Computed values

Compound; Space group; System; Theory; Remark; Result; lab value
ZrSeTe; I212121; +1% uniaxial strain along [010]; HSE06; -; "cell length a 6.394 angstrom; b-axis length 6.485 angstrom; length of lattice vector c 11.29 angstrom; theoretical density 4.226 g/cm^3; mean nearest-neighbour (NN) spacing 2.603 angstrom; minimum distance from Se to its nearest neighbors 2.530 angstrom"; -
HgNiO₂; R-3m; -; r2SCAN+U shifted to the HSE06 gap; -; "calculated optical absorption onset relative to E_g 0.59 eV; direct absorption edge (α = 10 μm⁻¹) 3.25 eV; 589 nm absorption coefficient due to k-conserving transitions 0.00 per μm; limiting efficiency of a 0.5-micrometre-thick solar cell based on the direct absorption spectrum 6.8 %"; -
BiMoO₄F(001) slab; C2/m; outermost layer O, subsurface Mo, from the bulk band edges; HSE06; -; surface ionization potential (IP) 9.5 eV; -
Y5O4(SeO3)2Cl3; C2/m; -; r²SCAN; -; "mean Bader basin volume V_Bader of Y 12.7 Å³; mean Bader basin volume V_Bader of Se 14.6 Å³; mean Bader basin volume V_Bader of Cl 30.3 Å³; mean Bader basin volume V_Bader of O 13.9 Å³"; -
tavorite Fe(SO₄)F; P-1; -; r2SCAN+U; -; "elastic shear modulus 34.5 GPa; Young modulus 85.7 GPa; Poisson coefficient 0.24; theoretical density 3.33 g/cm^3; bulk modulus B 51.6 GPa; A^U 2.7"; -
Na2LaSbS4; Imma; -; r²SCAN; -; "calculated minimum direct band gap 2.28 eV; calculated energy gap including spin-orbit interaction 1.73 eV"; -
V₄RuRh₃; Pmc2₁; -; r²SCAN; -; electronic DOS at the Fermi energy 0.57 per eV per atom; -
Eu₂O₂(SO₄); C2/c; -; r²SCAN; -; "Pugh ratio (K/G) 2.50; longitudinal sound velocity 5.33 km s⁻¹; speed of sound (transverse waves) 2.72 km s⁻¹; average speed of sound 3.05 km s⁻¹; θ_D 392 K; glass limit of κ_lat 1.1 W/m·K"; Debye temperature 360 K (powder, calorimetric, common value for Y, La and Eu compounds, +/-50 K, heat-pulse calorimetry)
CsLiGeF6; P312; +1.5% biaxial strain in the (0001) plane; BEEF-vdW; -; "strain energy 0.726 meV/atom; mean in-plane normal stress in the tension-positive convention 0.720 GPa"; -
Nb2SnC; C2/m; -; r²SCAN; -; "imaginary part of the dielectric constant due to interband transitions at 3 eV 19; imaginary part of the dielectric constant due to interband transitions at 5 eV 11"; -
Ca₂MgSn₉; P4/mmm; -; r²SCAN; -; "unscreened Drude plasma energy 5.08 eV; energy of the lowest-lying plasmon 13.16 eV; negative of the ratio of the real to the imaginary part of the permittivity at 633 nm 1.8; solar absorptivity of the opaque material 16 %; luminous transmittance T_lum for a 10 nm thin film 18 %; width of the photon-energy range with hyperbolic dispersion 0.00 eV"; -
BaCuAs₂O₇; P2₁/c; -; r²SCAN; -; heat of formation -1.7 eV/atom; -
Cu₆MgGe; Cmmm; ordered Cmmm structure; HSE06; doubtful: it includes the strain energy of another functional's geometry; E − E(P4/mmm ordering) 4.867 meV/atom; -
NaLi₂AlF₆; R3; -; r²SCAN; -; "d_NN(Al–F) 1.81 angstrom; d_NN(Li–F) 1.88 angstrom; d_NN(Na–F) 2.18 angstrom"; -
BaSr7Mn2Ti6O24; Amm2; -; r2SCAN+U; -; "stiffness matrix element C44 105 GPa; stiffness matrix element C55 125 GPa; stiffness matrix element C66 126 GPa"; -
α-Ta5Si3; I4/mcm; at 600 K; r²SCAN; "metallic, and in good metals electrons carry most of the heat; by r2SCAN, their part is 9.9 W/(m K) at 300 K; the lattice part leaves out scattering by electrons, so may be too high"; "a-axis phonon thermal conductivity κ_ph 16 W/m·K; LTC along the b-axis 16 W/m·K; lattice part of the thermal conductivity along c 14 W/m·K"; -
Pb₂NpCl₈; C2/m; -; r2SCAN+rVV10; -; "abs(m_spin) on Np (SOC) 2.69 Bohr magnetons; net spin moment with SOC 2.87 μB per formula unit"; -
In₂Te₂Se; Cc; -; the study of doping limits (r2SCAN+rVV10, against HSE06's band edges); -; "n-type doping limit below the CBM -0.13 eV; p-type dopability limit above the valence band edge 0.26 eV"; -
KTi₂Cl₇; P2₁/m; -; r2SCAN+U+rVV10; -; calculated minimum direct band gap 1.87 eV; -
NaIrF₅; C2/c; -; r²SCAN; -; magnetic moment per atom 0.0 Bohr magnetons per atom; -
FrLiAt2; P4/nmm; -; r2SCAN+rVV10; -; "V_zz at the Fr nucleus 3.40 ×10²¹ V/m²; η_Q(Fr) 0.00; V_zz at the Li nucleus -0.02 ×10²¹ V/m²; η_Q(Li) 0.00; Li quadrupolar coupling constant C_Q (absolute value) 0.019 MHz; highest Li NQR frequency 0.009 MHz"; -
CsPdBr₃; P6₃/mmc; -; MACE-MPA-0 (machine-learned potential); -; average volume per atom 33 Å3/atom; -
Na₃Ca₂USe₆; C2/m; -; r2SCAN+rVV10; -; abs(m_spin) on U (SOC) 1.22 Bohr magnetons; -
Mg₁₄ZnMnO₁₆; P4/mmm; -; HSE06; -; calculated electronic band gap 3.9 eV; -
C₁₁H₁₅NO₂; P2₁; -; HSE06; -; "calculated minimum direct band gap 5.35 eV; calculated energy gap including spin-orbit interaction 5.31 eV"; -
InP; -; O-for-P substitution (O_{P}); DD-RSH-CAM; -; full width at half maximum of the emission band at 300 K for hole capture at charge 0 0.22 eV; -
Pd(SO₄)₂; C2/m; absolute temperature 300 K; r2SCAN+rVV10; -; cubic-to-harmonic force ratio in percent at classical thermal displacements 13; -
MoSnO₄; P2₁3; biaxial ε_∥ = +3%, (001) plane; r²SCAN; -; average volume per atom 17 Å3/atom; -
Ru(0001) on a MgCO₃(10−14) (calcite type) substrate; -; -; r2SCAN+rVV10; this method failed a lab check: a work of adhesion's change between two substrates; "reversible work per unit area to separate the interface into two free surfaces 0.670 J/m²; work of adhesion (limited to the metal's work of cohesion) 0.670 J/m²; contact angle 142 deg"; -
Ag₆ZnSn; P-1; -; r²SCAN; -; "V_zz at the Zn nucleus 5.64 ×10²¹ V/m²; η_Q(Zn) 0.02; Zn quadrupolar coupling constant C_Q (absolute value) 16.6 MHz; highest Zn NQR frequency 4.99 MHz; V_zz at the Sn nucleus 9.54 ×10²¹ V/m²; η_Q(Sn) 0.04"; -
MnAl2WO8; Cmmm; -; r2SCAN+U; -; "pressure coefficient of the band gap dE_g/dP 7.4 meV/GPa; calculated volume deformation potential of the band gap a_V -1.61 eV; calculated slope of the minimum direct gap vs. ln(V/V_0) -1.61 eV; slope of ln(magnetic moment) vs. ln(volume) 0.42; bulk modulus B 218 GPa"; -
Mg₂IrCu; P4/mmm; -; r²SCAN; -; "Ir 5d contribution to N(E_F) in states per eV per Ir atom 0.30; Cu 3d contribution to N(E_F) in states per eV per Cu atom 0.070"; -